First-principles data

Pd$_2$AlSn [P4/mmm, No. 123] by r2SCAN → states at the Fermi level 0.25 per eV per atom
La$_2$RhPd$_3$Sn$_2$ [P3m1, No. 156] by r2SCAN → states at the Fermi level 0.62 per eV per atom
YbPd$_3$B [Pm$\bar{3}$m, No. 221] by r2SCAN → states at the Fermi level 1.55 per eV per atom
CoRhIr [Imm2] by r2SCAN → states at the Fermi level 1.24 per eV per atom
Sr$_2$PtIn$_2$ [C2/m, No. 12] by r2SCAN → states at the Fermi level 0.55 per eV per atom
Mg$_5$Rh$_4$Ga$_2$ [P$\bar{1}$, No. 2] by r2SCAN → states at the Fermi level 0.25 per eV per atom
K$_4$Tl$_3$Cl$_8$ [C2/m, No. 12] by r2SCAN+rVV10 → states at the Fermi level 0.50 per eV per atom
CaCu$_2$ [Imma, No. 74] by r2SCAN → states at the Fermi level 0.36 per eV per atom
AgInCr$_4$Te$_8$ [F$\bar{4}$3m, No. 216] by r2SCAN+rVV10 → states at the Fermi level 0.033 per eV per atom
Ni$_6$AuZnN$_2$ [Fm$\bar{3}$m, No. 225] by r2SCAN → states at the Fermi level 0.82 per eV per atom
Hf$_2$ZrAgN [P4/mmm, No. 123] by r2SCAN → states at the Fermi level 0.43 per eV per atom
Au$_7$In$_2$Ge$_2$ [C2/m, No. 12] by r2SCAN → states at the Fermi level 0.30 per eV per atom
NiRuRh$_2$ [Pmmm, No. 47] by r2SCAN → states at the Fermi level 1.05 per eV per atom
BaCu$_2$As$_2$ [I4/mmm, No. 139] by r2SCAN → states at the Fermi level 0.48 per eV per atom
BaMg3Au [P21/m] by r2SCAN → states at the Fermi level 0.46 per eV per atom
La$_3$CoGa$_3$ [C2/m, No. 12] by r2SCAN → states at the Fermi level 0.58 per eV per atom
CaAgGa$_6$ [P4/mmm, No. 123] by r2SCAN → states at the Fermi level 0.26 per eV per atom
La2Au3InAl4 [P-4m2] by r2SCAN → states at the Fermi level 0.38 per eV per atom
La$_5$MgZn$_4$ [P4/mmm, No. 123] by r2SCAN → states at the Fermi level 0.96 per eV per atom
SrRhPdSb2 [P4/nmm] by r2SCAN → states at the Fermi level 0.55 per eV per atom
PtZn$_3$ [Pmmn, No. 59] by r2SCAN → states at the Fermi level 0.27 per eV per atom
LaFe$_2$Al$_9$ [I4$_1$/amd, No. 141] by r2SCAN → states at the Fermi level 0.47 per eV per atom
AgTi$_6$S$_{12}$ [C2/m, No. 12] by r2SCAN → states at the Fermi level 0.36 per eV per atom
CrAlB$_4$ [Immm, No. 71] by r2SCAN → states at the Fermi level 0.14 per eV per atom